Calculated properties

Q: What does DFT-r2SCAN give for a (411) slab of Ba₈La (I4/mmm, #139)?
A: The surface energy per unit area is 0.36 J m-2.

Q: What does DFT-r2SCAN give for a (112) slab of LiMg₃Ga₃ (Cmcm, #63)?
A: The surface energy per unit area is 0.68 J m-2.

Q: What does DFT-r2SCAN give for a (211) slab of Ag₃In₈Ga (P422, #89)?
A: The surface energy per unit area is 0.55 J m-2.

Q: What does DFT-r2SCAN give for a (202̄1) slab of Y₂Ga₇ (P3̄m1, #164)?
A: The surface energy per unit area is 0.71 J m-2.

Q: What does DFT-r2SCAN give for a (112) slab of BiCu₃Se₄ (I4̄2m, #121)?
A: The surface energy per unit area is 0.32 J m-2.

Task: estimate the DFT-r2SCAN result for the (112) surface of Na4ThMo4O16 (I41/a).
Answer: surface energy per unit area 0.50 J m-2

Task: estimate the DFT-r2SCAN result for a (104) slab of TmNi₂Ge₂ (I4/mmm, #139) (no spin).
Answer: surface energy per unit area 1.32 J m-2

Q: What does DFT-r2SCAN give for a (010) slab of BaSrAuGe₂Si (Fmmm, #69) (terminated by half a layer of BaSr, with AuGe₂Si beneath)?
A: The surface energy per unit area is 0.98 J m-2.

Task: estimate the DFT-r2SCAN result for a (112) slab of Li₄Sn₃ (Immm, #71).
Answer: surface energy per unit area 0.53 J m-2

Task: estimate the r2SCAN+U+rVV10 result for the (201) surface of Fe2Cr4O15 (C2).
Answer: surface energy per unit area 0.19 J m-2

Q: What does DFT-r2SCAN give for the (111) surface of Y2B5 (P21/c) (ending in 2 B over 3 Y)?
A: The surface energy per unit area is 1.60 J m-2.

Task: estimate the DFT-r2SCAN result for the (011) surface of MgRh2P (Pnma).
Answer: surface energy per unit area 1.30 J m-2

Q: What does DFT-PBEsol give for a (101) slab of Ca₅PdAg₄ (P4/mmm, #123) (14.1 Å film)?
A: The surface energy per unit area is 0.85 J m-2.

Task: estimate the DFT-r2SCAN result for a (121) slab of HoNiO₃ perovskite (Pnma, #62) (terminated by 4 O, with O beneath).
Answer: surface energy per unit area 1.51 J m-2

Task: estimate the DFT-r2SCAN result for a (101̄0) slab of AgScO₂ (P6₃/mmc, #194).
Answer: surface energy per unit area 0.89 J m-2

Task: estimate the r2SCAN+rVV10 result for a (100) slab of NH₄AsO₂ (P2₁/c, #14) (H-terminated, with NH₂O beneath).
Answer: surface energy per unit area 0.24 J m-2